## ZrNi3 in Pm-3m
DFT (PBE) results
cell volume V (Z = 1): 52.84 Å³

## Ba2ScTaO6 in No. 123
DFT-LDA results
cell volume V (10 atoms): 135.9 Å³

## GeSiO4 in No. 65
MACE-MPA-0 (machine-learned potential) results
cell volume V: 106.5 Å³
number of formula units Z: 2

## bct indium
r2SCAN meta-GGA results
cell volume V: 52.60 Å³
number of atoms in the cell: 2
volume per atom: 26.30 Å³

## TaMoSe4 in No. 8
r2SCAN+rVV10 results
cell volume V: 255.1 Å³
number of atoms in the cell: 12

## TlCmW2O8 in No. 15
r2SCAN meta-GGA results
cell volume V: 665.8 Å³
number of atoms in the cell: 48

## Tl2Pt3Sb2O12 in No. 12
r2SCAN+rVV10 results
cell volume V: 614.1 Å³
number of atoms in the cell: 38
volume per atom: 16.16 Å³

## NaMg4(AsO4)3 in No. 122
r2SCAN+rVV10 results
cell volume V (80 atoms): 880.0 Å³
volume per atom: 11.00 Å³

## CsRbAuI in F-43m
DFT (PBEsol) results
cell volume V (Z = 4): 635.9 Å³

## SrPd2SiP in No. 107
DFT (PBEsol) results
cell volume V (10 atoms): 175.0 Å³

## CoNi4Si10 in I4/mmm
DFT (PBEsol) results
cell volume V: 389.2 Å³
number of formula units Z: 2

## zinc-blende ZnS in F-43m
PBEsol+U+D3(BJ)-ATM results
cell volume V (8 atoms): 152.1 Å³

## MnPt6In in No. 123
r2SCAN-L results
cell volume V: 127.3 Å³
number of atoms in the cell: 8
volume per atom: 15.91 Å³

## Cs3SnSb3 in No. 8
DFT (PBEsol) results
cell volume V: 603.7 Å³
number of atoms in the cell: 14

## tetragonal scheelite BiVO4 in I41/a
r2SCAN meta-GGA results
cell volume V: 305.8 Å³
number of formula units Z: 4

## magnesite (magnesium carbonate) in No. 167
r2SCAN+rVV10 results
cell volume V (hexagonal axes, Z = 6): 275.1 Å³
volume per atom: 9.170 Å³